antifluorite Mg2Si by PBE -> volume of the unit cell (12 atoms) 258.9 Å³
CaBi3O7 (Pnma) by r2SCAN -> volume of the unit cell (44 atoms) 680.7 Å³
Zn2GeO4 (I-42m) by PBEsol -> volume of the unit cell (Z = 2) 182.9 Å³
FrCsS (Pnma) by rev-vdW-DF2 -> volume of the unit cell (Z = 4) 489.4 Å³
Nb5Si3 (I4/mcm) by r2SCAN0 -> volume of the unit cell (Z = 4) 506.9 Å³
WS2 (P63/mmc) by PET-OMat-S+D3(BJ) (machine-learned potential) -> volume of the unit cell (Z = 2) 105.8 Å³
Cu2GaFeTe4 (I-4) by MACE-MPA-0 (machine-learned potential) -> volume of the unit cell (16 atoms) 442.8 Å³, volume per atom 27.67 Å³
LaMgZn (P-62m) by PBE -> volume of the unit cell 228.7 Å³, number of atoms in the cell 9
HgTe (F-43m) by BEEF-vdW -> volume of the unit cell 306.1 Å³, number of formula units Z 4
CdTiN2 (I-42d) by r2SCAN -> volume of the unit cell (16 atoms) 223.3 Å³
HfIr2Ga (I4/mmm) by r2SCAN+SOC -> volume of the unit cell 124.5 Å³, number of formula units Z 2, volume per atom 15.56 Å³
La2AgSi2 (P4/mbm) by r2SCAN -> volume of the unit cell (10 atoms) 245.7 Å³
Ba3Ga2O5F2 (I4/mmm) by r2SCAN -> volume of the unit cell 352.6 Å³, number of atoms in the cell 24
Na3BiNi2O6 (C2/m) by r2SCAN+U -> volume of the unit cell 271.2 Å³, number of formula units Z 2
Pd3Mg (I4/mmm) by HSE06 -> volume of the unit cell 122.9 Å³, number of atoms in the cell 8, volume per atom 15.36 Å³
HfHg (Pm-3m) by r2SCAN -> volume of the unit cell 41.50 Å³, number of atoms in the cell 2
SnO2 (P3121) by MACE-MPA-0 (machine-learned potential) -> volume of the unit cell 174.2 Å³, number of atoms in the cell 9
Be3B2O3N2 (Cmc21) by PBE -> volume of the unit cell (Z = 4) 262.0 Å³
211 MAX phase Cr2AlC by r2SCAN -> volume of the unit cell 90.24 Å³, number of formula units Z 2, volume per atom 11.28 Å³
MgHg4SeTe4 (Imm2) by PBEsol -> volume of the unit cell 661.8 Å³, number of atoms in the cell 20
CoNi4Cu11 (R3m) by r2SCAN -> volume of the unit cell (hexagonal axes, Z = 3) 535.2 Å³
AgLuTe2 (P3m1) by HSE06 -> volume of the unit cell (4 atoms) 125.2 Å³, volume per atom 31.31 Å³
SiGe9 (Cm) by GFN1-xTB (tight binding) -> volume of the unit cell 482.3 Å³, number of formula units Z 2
Zn4SiGeO8 (F-43m) by PET-MAD-S 1.6 (machine-learned potential) -> volume of the unit cell 557.4 Å³, number of atoms in the cell 56